Computed values

| Crystal | Space group | Functional | Result |
|---|---|---|---|
| GaInN2 | P-3m1 | HSE06+D3 | unit cell volume 103.1 Å³; number of atoms in the cell 8; volume per atom 12.89 Å³ |
| Mn2 Si2 Sm1 | I4/mmm | DFT (PBEsol) | unit cell volume (Z = 2) 156.5 Å³; volume per atom 15.65 Å³ |
| CdS | P3121 | AM05 | unit cell volume 133.0 Å³; number of atoms in the cell 6 |
| B4 Ti1 Y1 | P6/mmm | r2SCAN meta-GGA | unit cell volume (Z = 1) 60.96 Å³; volume per atom 10.16 Å³ |
| Ir3 U1 | Pm-3m | DFT (PBEsol) | unit cell volume 64.05 Å³; number of formula units Z 1 |
| Zn4SbP3I4 | Cm | rev-vdW-DF2 | unit cell volume 693.4 Å³; number of atoms in the cell 24 |
| zinc-blende SrO | F-43m | DFT (PBEsol) | unit cell volume 171.3 Å³; number of formula units Z 4 |
| Hf1 O4 Zr1 | Pban | DFT (PBEsol) | unit cell volume (12 atoms) 131.3 Å³; volume per atom 10.95 Å³ |
| GeScSbSe4 | I-4m2 | DFT (PBEsol) | unit cell volume 339.4 Å³; number of atoms in the cell 14; volume per atom 24.25 Å³ |
| Al7 O48 Pd1 W12 | P1 | r2SCAN meta-GGA | unit cell volume (68 atoms) 1044 Å³ |
| Be2 Ge2 P3 Sb1 | C2 | r2SCAN meta-GGA | unit cell volume (16 atoms) 307.7 Å³ |
| TaZrC | P3m1 | DFT (PBEsol) | unit cell volume (3 atoms) 44.84 Å³; volume per atom 14.95 Å³ |
| Li2Ga2TiGeO8 | P2221 | r2SCAN meta-GGA | unit cell volume (28 atoms) 274.4 Å³ |
| Fe1 Ta2 V1 | Fm-3m | r2SCAN meta-GGA | unit cell volume 233.7 Å³; number of atoms in the cell 16 |
| O2 Ru1 | C2/m | DFT (PBEsol) | unit cell volume 197.9 Å³; number of atoms in the cell 18 |
| skippenite (Bi2Se2Te) | R-3m | PBE+D3(BJ) | unit cell volume (hexagonal axes) 446.6 Å³; number of atoms in the cell 15; volume per atom 29.77 Å³ |
| Al3 Co3 Li3 Nb2 Ta1 | Imm2 | r2SCAN meta-GGA | unit cell volume (24 atoms) 310.1 Å³ |
| Heusler Co2TiAl | Fm-3m | r2SCAN meta-GGA | unit cell volume 197.1 Å³; number of atoms in the cell 16; volume per atom 12.32 Å³ |
| CdSc2InN | P4/mmm | N12 | unit cell volume (5 atoms) 88.94 Å³ |
| Ca2Bi2O7 | Fd-3m | r2SCAN meta-GGA | unit cell volume (88 atoms) 1247 Å³; volume per atom 14.17 Å³ |
| Co1 La1 Sn5 | P4/mmm | DFT-LDA | unit cell volume (7 atoms) 159.8 Å³ |
| Hf2Zr4FeSn2 | Amm2 | r2SCAN meta-GGA | unit cell volume (Z = 2) 380.2 Å³ |
| Ca1 O6 Pb1 Ti2 | P4/mmm | PET-OMat-S (machine-learned potential) | unit cell volume 121.3 Å³; number of formula units Z 1 |
| Li3CrO4 | Pmn21 | r²SCAN+U | unit cell volume 166.1 Å³; number of atoms in the cell 16 |